First-principles data

r2SCAN meta-GGA predicts that Fe3ScSi2 [P6/mmm, #191] has an electric field gradient V_zz at Si of -5.31 ×10²¹ V/m² and an EFG asymmetry parameter η at the Si site of 0.00.
r2SCAN meta-GGA gives Re2Hf3Li [Fd-3m, #227] a ρ_calc of 14.41 g/cc, an E_hull (compound itself excluded from the hull) of 215 meV atom⁻¹, a cohesive energy E_c of 5.99 eV per atom and a N(E_F) of 0.87 per eV per atom.
r²SCAN and r²SCAN+rVV10 predicts that GaInTe3 [Cc, #9] has a highest polar LO phonon frequency of 228 1/cm.
r2SCAN meta-GGA gives Bi2SnGa4Se [I-42m, #121] a calculated band gap E_g of 0.00 eV.
r2SCAN meta-GGA predicts that Ca2SnO4 (dicalcium stannate) [Pbam, #55] (at 3 gigapascals) has a static ε_r of 11.1.
r2SCAN meta-GGA gives Sn3AgPt12 [P4/mmm, #123] a reflectivity for light of wavelength 450 nm of 59 %, a reflectivity for light of wavelength 550 nm of 62 %, a reflectivity for light of wavelength 633 nm of 64 % and a reflectivity for light of wavelength 650 nm of 65 %.
r2SCAN meta-GGA predicts that skutterudite Pt4SrGe12 (remark: metallic, and in good metals electrons carry most of the heat) has an electronic heat conductivity λ_e at 300 K by the Wiedemann–Franz–Lorenz law of 8.0 W/m-K, a bulk-to-shear modulus ratio of 7.02, a speed of longitudinal sound waves of 3.87 km/s, a shear-wave speed c_s of 1.34 km/s, a Debye velocity of 1.52 km/s, a Debye temp. of 169 K and a minimal lattice thermal conductivity (k_min) of 0.51 W/m-K. Experiment gives it a Debye temperature of 220 K (filled skutterudite, calorimetric, specific heat).
HSE06+D3 predicts that AgC2N3 (silver(I) dicyanamide) [Cmcm, #63] (remark: without LO-TO splitting) has a highest phonon wavenumber at q = 0 (without LO–TO splitting) of 2486 1/cm.